Calculated properties

- Ta3W2Mo3 (space group #71): r2SCAN bulk resistivity times mean free path along the axis where the product is largest 14.1 ×10⁻¹⁶ Ω m²
- Ba3Pd7Pt2 (space group R-3m): r2SCAN bulk resistivity times mean free path along the axis where the product is largest 56.0 ×10⁻¹⁶ Ω m²
- GdPd2Si2 (space group #139): r2SCAN bulk resistivity times mean free path along the axis where the product is largest 16.6 ×10⁻¹⁶ Ω m²
- Ca8Pt2Cu (space group #8): r2SCAN bulk resistivity times mean free path along the axis where the product is largest 30.0 ×10⁻¹⁶ Ω m²